compound, symmetry, functional, result
chalcopyrite BeSiAs₂, #122, r2SCAN meta-GGA, maximum longitudinal piezoelectric stress coefficient 0.20 C/m2; maximum longitudinal piezoelectric coefficient d33* 1.3 pC/N; maximum piezoelectric strain constant in shear 2.3 pC/N; magnitude of dh 0.0 pC/N; effective g33 along the optimum direction 13.9 mV m/N; largest electromechanical coupling k_t² 0.2 %
MgPaI₆, #12, r2SCAN+rVV10, Vzz at the Mg nucleus 0.95 ×10²¹ V/m²; (Vxx − Vyy)/Vzz at the Mg site 0.18; unsigned quadrupole coupling constant (QCC) of Mg 4.55 MHz; frequency of the uppermost Mg NQR line 1.36 MHz